With DFT (PBEsol), we obtain for CdAl4As2P2S in Pm a unit cell volume (Z = 2) of 442.9 Å³.
Calculations on NaB15 in Imma with rev-vdW-DF2 yield a unit cell volume (Z = 4) of 504.3 Å³.
Calculations on Ag3CuAl4 in Pmmm with MS2 yield a unit cell volume of 124.2 Å³ and a number of atoms in the cell of 8.
With r²SCAN+rVV10, we obtain for AlBNP in C2/m a unit cell volume (Z = 4) of 203.1 Å³ and a volume per atom of 12.69 Å³.
With PET-OMat-S (machine-learned potential), we obtain for W7Nb in P-4m2 a unit cell volume of 133.4 Å³, a number of formula units Z of 1 and a volume per atom of 16.68 Å³.
With HSE06 hybrid DFT, we obtain for In2Ga3P4Sb in R3m a unit cell volume (hexagonal axes) of 724.6 Å³, a number of formula units Z of 3 and a volume per atom of 24.15 Å³.
Calculations on pyrite-type cobalt phosphosulfide with r²SCAN+rVV10 yield a unit cell volume of 156.6 Å³, a number of atoms in the cell of 12 and a volume per atom of 13.05 Å³.
Calculations on barium hydride (BaH2) in P4_2/mnm with r2SCAN meta-GGA yield a unit cell volume (Z = 2) of 151.1 Å³ and a volume per atom of 25.19 Å³.
With SevenNet-0 (machine-learned potential), we obtain for Li2VNbO6 in Fm-3m a unit cell volume (40 atoms) of 462.0 Å³ and a volume per atom of 11.55 Å³.
With r²SCAN+rVV10, we obtain for Ag2CrS3 in Cmc2_1 a unit cell volume of 494.6 Å³ and a number of atoms in the cell of 24.
Calculations on fcc technetium with PET-OMAD-S (machine-learned potential) yield a unit cell volume (4 atoms) of 56.32 Å³.
With DFT (PBEsol), we obtain for barium vanadium sulfide (BaVS3) in P6_3/mmc a unit cell volume (Z = 2) of 211.5 Å³.
Calculations on GdPaPt2 in P2_1/m with r2SCAN meta-GGA yield a unit cell volume (8 atoms) of 179.8 Å³ and a volume per atom of 22.47 Å³.
Calculations on In2CuAu in Amm2 with HSE06 hybrid DFT yield a unit cell volume of 158.8 Å³ and a number of formula units Z of 2.
Calculations on BiAlS3 in P3m1 with DFT-LDA yield a unit cell volume of 114.8 Å³ and a number of formula units Z of 1.
Calculations on Ta5C6 in P63/mcm with DFT (PBEsol) yield a unit cell volume (22 atoms) of 257.1 Å³.